{"formula": "orthorhombic TaNb3AsBi3", "sg": "Pmm2, #25", "case": "+2.4% [010] uniaxial strain", "xc": "MACE-MPA-0 (machine-learned potential)", "lowest optical phonon at the zone centre (negative if imaginary) [cm⁻¹]": 28.73}
{"formula": "monoclinic Ba5Te3SSe", "sg": "Cm, #8", "case": "+5.4% [001]/[010] shear strain", "xc": "PET-OMAD-S (machine-learned potential)", "lowest optical phonon at the zone centre (negative if imaginary) [cm⁻¹]": 42.88}